* MoCoSi in #62: r2SCAN, quasi-harmonic to first order, at constant pressure, with the electrons' part, if any heat capacity at constant pressure at 300 K by r2SCAN 66.3 J/(mol K)
* ScZr2Zn in P4mm: DFT-r2SCAN energy above hull 44 meV/atom, cohesive energy 4.38 eV/atom, states at Fermi level 0.90 per eV per atom, unenhanced Sommerfeld coefficient 8.52 mJ/(mol K²), density 5.73 g/cm³
* Y3PtSe2 in #70: DFT-r2SCAN energy above hull 30 meV/atom, cohesive energy 5.65 eV/atom, states at Fermi level 0.47 per eV per atom, unenhanced Sommerfeld coefficient 6.72 mJ/(mol K²), density 6.96 g/cm³, formation energy with spin-orbit coupling -1.801 eV/atom
* Ru2CoPt4Al in #123: PBEsol+DMFT (remark: not the ground state) electronic heat capacity coefficient γ 49.000 mJ/(mol K²)
* MgZnTe2 in #115: r2SCAN+rVV10 vibrational entropy (50 K) 27.2 J/(mol K), vibrational entropy (100 K) 65.2 J/(mol K), vibrational entropy (200 K) 120.8 J/(mol K), vibrational entropy (298 K) 158.0 J/(mol K), vibrational entropy (600 K) 225.6 J/(mol K), vibrational entropy (1000 K) 276.4 J/(mol K)
* Ca2GaSn in #38: DFT-r2SCAN energy above hull 17 meV/atom, cohesive energy 3.25 eV/atom, states at Fermi level 0.27 per eV per atom, unenhanced Sommerfeld coefficient 2.56 mJ/(mol K²), density 3.93 g/cm³, formation energy with spin-orbit coupling -0.684 eV/atom
* Sc6Mg5Ag in #65: DFT-r2SCAN energy above hull 15 meV/atom, cohesive energy 3.03 eV/atom, states at Fermi level 0.91 per eV per atom, unenhanced Sommerfeld coefficient 25.7 mJ/(mol K²), density 3.06 g/cm³
* CeAm2N3 in #71: DFT-r2SCAN energy above hull 8 meV/atom, cohesive energy 5.25 eV/atom, states at Fermi level 0.89 per eV per atom, unenhanced Sommerfeld coefficient 12.54 mJ/(mol K²), density 11.59 g/cm³, formation energy with spin-orbit coupling -1.499 eV/atom
* K2BiRuO6 in Fm-3m: PBEsol+DMFT electronic heat capacity coefficient γ 62.45 mJ/(mol K²)
* TaCo2 in Fd-3m: PBEsol+DMFT electronic heat capacity coefficient γ 17.769 mJ/(mol K²)
* YGe3 in #63: DFT-r2SCAN isochoric heat capacity (50 K) 34.4 J/(mol K), isochoric heat capacity (100 K) 70.4 J/(mol K), isochoric heat capacity (200 K) 90.4 J/(mol K), isochoric heat capacity (298 K) 95.6 J/(mol K), isochoric heat capacity (600 K) 98.8 J/(mol K), isochoric heat capacity (1000 K) 99.2 J/(mol K)
* NbMo in #74: DFT-PBEsol lowest optical phonon at the zone centre (negative if imaginary) 186.9 cm⁻¹, mean linear thermal expansion coefficient at 300 K 5.482 10⁻⁶/K, mean Grüneisen parameter at 300 K 1.591, heat capacity at constant pressure at 300 K 47.52 J/(mol K), entropy at 298.15 K 58.02 J/(mol K)
* Ta2W2MoN5 in #156, +0.8% uniaxial strain along [0001]: PBEsol+DMFT electronic heat capacity coefficient γ 10.59 mJ/(mol K²)
* BeGeSb2 in #122: DFT-r2SCAN lowest optical phonon at the zone centre (negative if imaginary) 72.95 cm⁻¹, mean linear thermal expansion coefficient at 300 K 6.136 10⁻⁶/K, mean Grüneisen parameter at 300 K 0.746, heat capacity at constant pressure at 300 K 88.44 J/(mol K), entropy at 298.15 K 125.36 J/(mol K)
* Mn2NiRhN in #123: DFT-r2SCAN energy above hull 30 meV/atom, cohesive energy 4.64 eV/atom, states at Fermi level 0.44 per eV per atom, unenhanced Sommerfeld coefficient 5.20 mJ/(mol K²), density 8.22 g/cm³
* Zr2Ru5AlSi2 in P4/mbm: DFT-r2SCAN energy above hull 0.0 meV/atom, cohesive energy 6.37 eV/atom, states at Fermi level 0.32 per eV per atom, unenhanced Sommerfeld coefficient 7.5 mJ/(mol K²), density 8.55 g/cm³
* HfNi2Si2 in #139, -1% uniaxial strain along [110]: PBEsol+DMFT electronic heat capacity coefficient γ 5.705 mJ/(mol K²)
* Sc5Si2Te2 in #63: r2SCAN, quasi-harmonic to first order, at constant pressure, with the electrons' part, if any heat capacity at constant pressure at 300 K by r2SCAN 216.0 J/(mol K)
* Mg11Ni4In9 in Cmmm: DFT-r2SCAN energy above hull 40 meV/atom, cohesive energy 2.59 eV/atom, states at Fermi level 0.39 per eV per atom, unenhanced Sommerfeld coefficient 22.1 mJ/(mol K²), density 5.31 g/cm³
* Mg6AuAl2 in #189: DFT-r2SCAN energy above hull 34 meV/atom, cohesive energy 2.49 eV/atom, states at Fermi level 0.38 per eV per atom, unenhanced Sommerfeld coefficient 8.10 mJ/(mol K²), density 3.67 g/cm³, formation energy with spin-orbit coupling -0.175 eV/atom
* CuSb in #194: r2SCAN, harmonic, at constant volume harmonic heat capacity at 298 K by r2SCAN 48.4 J/(mol K)
* BaVMnP2 in #119, -2.25% biaxial strain in the (001) plane: PBEsol+DMFT electronic heat capacity coefficient γ 26.085 mJ/(mol K²)
* Zn2Sn2Sb3As in #5: r2SCAN+rVV10, harmonic top of the phonon spectrum by r2SCAN 230 cm⁻¹, vibrational entropy at 298 K by r2SCAN 320.0 J/(mol K), root-mean-square displacement of Sn along one axis at 0 K by r2SCAN 0.0401 Å, mean frequency of Sn's vibrations by r2SCAN 129 cm⁻¹, mean force constant of Sn by r2SCAN 145 N/m
* NbMo3 in #123: DFT-r2SCAN energy above hull 1 meV/atom, cohesive energy 5.92 eV/atom, states at Fermi level 0.45 per eV per atom, unenhanced Sommerfeld coefficient 4.20 mJ/(mol K²), density 9.79 g/cm³